Simulation summary

| Crystal | Space group | Theory | Result |
|---|---|---|---|
| Cu3Zn2Al2 | R-3m | DFT (r2SCAN) | mean Bader basin volume (Cu) 17.0 Å³; mean Bader basin volume (Zn) 13.3 Å³; mean Bader basin volume (Al) 9.5 Å³ |
| Sc2Zr3Ge4 | P21/c, monoclinic | DFT (r2SCAN) | mean Bader basin volume (Sc) 12.5 Å³; mean Bader basin volume (Zr) 15.8 Å³; mean Bader basin volume (Ge) 26.2 Å³ |
| Ca2InSbAs | P21/m | r2SCAN+rVV10 | mean Bader basin volume (Ca) 15.1 Å³; mean Bader basin volume (In) 25.1 Å³; mean Bader basin volume (Sb) 40.0 Å³; mean Bader basin volume (As) 40.8 Å³ |
| NaPbMoF6 | P-31c, trigonal | r2SCAN+U | mean Bader basin volume (Na) 8.0 Å³; mean Bader basin volume (Pb) 22.7 Å³; mean Bader basin volume (Mo) 13.0 Å³; mean Bader basin volume (F) 16.6 Å³ |
| Y4CuTe2Se | P2/m, monoclinic | r2SCAN+rVV10 | mean Bader basin volume (Y) 16.9 Å³; mean Bader basin volume (Cu) 31.7 Å³; mean Bader basin volume (Te) 39.6 Å³; mean Bader basin volume (Se) 32.0 Å³ |
| InGa2NpI6 | R3, rhombohedral | r2SCAN+U | mean Bader basin volume (In) 33.6 Å³; mean Bader basin volume (Ga) 25.5 Å³; mean Bader basin volume (Np) 24.0 Å³; mean Bader basin volume (I) 53.0 Å³ |
| TiAu6In2 | C2/m, monoclinic | DFT (r2SCAN) | mean Bader basin volume (Ti) 10.5 Å³; mean Bader basin volume (Au) 20.7 Å³; mean Bader basin volume (In) 15.8 Å³ |
| NbMo14Al | Cmmm, orthorhombic | DFT (r2SCAN) | mean Bader basin volume (Nb) 14.3 Å³; mean Bader basin volume (Mo) 16.2 Å³; mean Bader basin volume (Al) 9.9 Å³ |
| TaPtGa | P63/mmc | DFT (r2SCAN) | mean Bader basin volume (Ta) 14.0 Å³; mean Bader basin volume (Pt) 20.8 Å³; mean Bader basin volume (Ga) 12.4 Å³ |
| CsCuMnSe3 | P21/m, monoclinic | r2SCAN+rVV10 | mean Bader basin volume (Cs) 36.2 Å³; mean Bader basin volume (Cu) 13.2 Å³; mean Bader basin volume (Mn) 10.7 Å³; mean Bader basin volume (Se) 30.2 Å³ |
| Cs2Mg3SiAs4 | C222, orthorhombic | r2SCAN+rVV10 | mean Bader basin volume (Cs) 37.9 Å³; mean Bader basin volume (Mg) 6.8 Å³; mean Bader basin volume (Si) 15.7 Å³; mean Bader basin volume (As) 41.9 Å³ |
| ScSnMoO6 | P42nm, tetragonal | r2SCAN+U | mean Bader basin volume (Sc) 8.4 Å³; mean Bader basin volume (Sn) 10.0 Å³; mean Bader basin volume (Mo) 9.4 Å³; mean Bader basin volume (O) 13.0 Å³ |
| CoPt2 | I4/mmm, tetragonal | DFT (r2SCAN) | mean Bader basin volume (Co) 9.7 Å³; mean Bader basin volume (Pt) 16.2 Å³ |
| Ga2GeTe | I-42d, tetragonal | r2SCAN+rVV10 | mean Bader basin volume (Ga) 19.7 Å³; mean Bader basin volume (Ge) 26.6 Å³; mean Bader basin volume (Te) 38.6 Å³ |
| C6H10N6O4 | P-1, triclinic | r2SCAN+rVV10 | mean Bader basin volume (C) 5.2 Å³; mean Bader basin volume (H) 3.1 Å³; mean Bader basin volume (O) 16.6 Å³; mean Bader basin volume (N) 15.1 Å³ |
| strontium titanium trioxide | P4mm, tetragonal | DFT (r2SCAN) | mean Bader basin volume (Sr) 15.5 Å³; mean Bader basin volume (Ti) 6.7 Å³; mean Bader basin volume (O) 12.5 Å³ |
| Ba2Zn3AlGe4 | P-4m2, tetragonal | DFT (r2SCAN) | mean Bader basin volume (Ba) 25.5 Å³; mean Bader basin volume (Zn) 16.8 Å³; mean Bader basin volume (Al) 12.1 Å³; mean Bader basin volume (Ge) 26.2 Å³ |
| Rb2PbTh2Te6 | C2/m, monoclinic | r2SCAN+rVV10 | mean Bader basin volume (Rb) 30.8 Å³; mean Bader basin volume (Pb) 28.1 Å³; mean Bader basin volume (Th) 24.2 Å³; mean Bader basin volume (Te) 51.4 Å³ |
| Y2Zn3Al | Imm2 | DFT (r2SCAN) | mean Bader basin volume (Y) 17.4 Å³; mean Bader basin volume (Zn) 24.2 Å³; mean Bader basin volume (Al) 18.4 Å³ |
| Sc2MgTiN | P4/mmm, tetragonal | DFT (r2SCAN) | mean Bader basin volume (Sc) 14.1 Å³; mean Bader basin volume (Mg) 15.0 Å³; mean Bader basin volume (Ti) 27.0 Å³; mean Bader basin volume (N) 14.7 Å³ |
| thallium dihydrogen arsenate | I-42d, tetragonal | DFT (r2SCAN) | mean Bader basin volume (Tl) 30.6 Å³; mean Bader basin volume (H) 1.2 Å³; mean Bader basin volume (As) 8.1 Å³; mean Bader basin volume (O) 17.2 Å³ |
| Pt12AgGa3 | P4/mmm, tetragonal | DFT (r2SCAN) | mean Bader basin volume (Pt) 16.5 Å³; mean Bader basin volume (Ag) 13.4 Å³; mean Bader basin volume (Ga) 10.2 Å³ |
| RbGaPaBr6 | P-31c, trigonal | r2SCAN+rVV10 | mean Bader basin volume (Rb) 29.5 Å³; mean Bader basin volume (Ga) 23.9 Å³; mean Bader basin volume (Pa) 20.9 Å³; mean Bader basin volume (Br) 43.5 Å³ |
| Ag6ZnAl3 | P21/m, monoclinic | DFT (r2SCAN) | mean Bader basin volume (Ag) 18.7 Å³; mean Bader basin volume (Zn) 14.0 Å³; mean Bader basin volume (Al) 12.2 Å³ |